Computed values

## CaFeRuO4 [Pmmn]
r²SCAN+U results
magnetic moment: 0.00 μB/formula unit